Computed values

We ran HSE06 hybrid DFT on Eu2HfZrP4 [P2/m, no. 10] (remark: not the ground state) and found that its total spin moment per formula unit is 13.93 μB. We ran optB86b-vdW on Mg2NF [I41/amd, no. 141] and found that its net moment is 0.00 μB/formula unit. When calcium ferrite (CaFe2O4) is calculated with r2SCAN+U, the total magnetic moment per formula unit is 0.00 μB. When CsMnInF6 [Imma, no. 74] is calculated with PBE+U, the net moment is 0.00 μB/formula unit. When CaAg2Sc2V2SiO12 [I41/acd, no. 142] is calculated with r2SCAN meta-GGA, the total magnetic moment per formula unit is 0.00 μ_B. When TiNb2O7 [C2/m] is calculated with r2SCAN meta-GGA, the magnetic moment is 0.00 μB per formula unit. When Ni2Ru(CN)6 [P-31m] is calculated with r2SCAN meta-GGA, the total magnetic moment per formula unit is 0.00 μB. We ran r2SCAN meta-GGA on KSc3Zr2S6 [P-3m1] and found that its total spin moment is 0.00 μB per formula unit. When Hg3CdIn2O4(BO3)2 [Pbam] is calculated with r2SCAN meta-GGA, the total spin moment per formula unit is 0.00 μB. We ran DFT (PBE) on Co2Cu3Al [Fd-3m, no. 227] (remark: another spin order may be lower) and found that its total magnetic moment per formula unit is 1.51 μB. We ran DFT (PBEsol) on MnPd2Au [Fm-3m, no. 225] (remark: other calculations of this phase find no net moment) and found that its total spin moment is 4.55 μB per formula unit. When Pr2CuO4 [I4/mmm, no. 139] is calculated with r2SCAN meta-GGA (remark: 4f moments left out), the total spin moment per formula unit is 0.06 μB.